DFT results

According to r²SCAN, Al1 Ir2 Sb1 Ta2 (I-42d) has an electron mass (in the ab plane) of 0.28 m_e and an electron mass (along c) of 0.45 m_e.